{"formula": "Al₂SiO₅", "sg": "#58", "case": "silicon monovacancy, at the allowed chemical potentials that minimize its formation energy", "xc": "r2SCAN with HSE06 band edges", "remark": "further charges may be stable", "charge-state -4 formation energy (EF at the VB maximum) [eV]": 22.49}
{"formula": "Nb₂HfSi₂C₅", "sg": "#156", "xc": "r2SCAN", "wavenumber of the lowest-lying optical phonon at the Brillouin zone centre (negative if imaginary) [cm⁻¹]": 46.83}
{"formula": "TiH₂(101) (I4/mmm) on Ca₂Al₂O₅(110) (Ima2)", "xc": "r2SCAN+rVV10", "smallest cross-interface atomic separation [Å]": 1.87, "interfacial dipole [eV]": 1.13}
{"formula": "HfZrSe4", "sg": "C2/m", "xc": "r2SCAN+rVV10", "EFG tensor eigenvalue Vzz for Hf [×10²¹ V/m²]": -5.26, "(Vxx − Vyy)/Vzz at the Hf site": 0.10, "magnitude of e²qQ/h at the Hf site [MHz]": 429, "max. NQR freq. (Hf) [MHz]": 91.8, "EFG tensor eigenvalue Vzz for Zr [×10²¹ V/m²]": -1.99, "(Vxx − Vyy)/Vzz at the Zr site": 0.08}
{"formula": "Na5TaS4Cl2", "sg": "Amm2", "xc": "r2SCAN+rVV10", "distance to the convex hull [meV/atom]": 41, "E_coh [eV atom⁻¹]": 3.98, "density ρ [g/cc]": 2.76, "formation energy per atom including spin-orbit coupling [eV atom⁻¹]": -1.567}
{"formula": "bismuth orthovanadate", "sg": "#52", "xc": "r2SCAN+rVV10", "density ρ [g/cc]": 7.07, "energy relative to the most stable decomposition products [meV/atom]": 63, "E_coh [eV atom⁻¹]": 5.26, "expt.": "BiVO4 (pucherite, Pbcn): density = 6.57 g/cm³ (calculated from X-ray cell)"}
{"formula": "SrCdO2", "sg": "R-3m", "case": "(10-14) surface", "xc": "r2SCAN+rVV10", "surface ionisation energy [eV]": 4.2}
{"formula": "BaAl₂P₄O₁₄", "sg": "#2", "case": "magnesium atom occupying an aluminum lattice site", "xc": "r2SCAN with HSE06 band edges", "remark": "further charges may be stable", "luminescence band width at 300 K for capture of an electron by the defect with charge 0 [eV]": 0.90}
{"formula": "magnesium chromite", "sg": "#63", "xc": "optB86b-vdW", "enthalpy of formation [eV atom⁻¹]": -2.3, "expt.": "MgCr2O4 (Fd-3m): formation enthalpy = -1784.1 kJ/mol (298 K)"}
{"formula": "copper niobium oxide Cu₃NbO₄", "sg": "#121", "xc": "r2SCAN", "total solar absorptance of an opaque surface [%]": 72, "light transmittance τv of a 10 nm layer [%]": 51, "hyperbolic bandwidth [eV]": 0.00, "average interband ε₂ between 800 and 2500 nm": 0.86}
{"formula": "Y₃K₃TeS₈", "sg": "#166", "xc": "r2SCAN", "r2SCAN band gap without spin-orbit coupling [eV]": 2.12}
{"formula": "CrTa4Te4", "sg": "Pbam", "xc": "r2SCAN+rVV10", "EFG tensor eigenvalue Vzz for Cr [×10²¹ V/m²]": 3.41, "(Vxx − Vyy)/Vzz at the Cr site": 0.13, "magnitude of e²qQ/h at the Cr site [MHz]": 12.4, "max. NQR freq. (Cr) [MHz]": 6.20}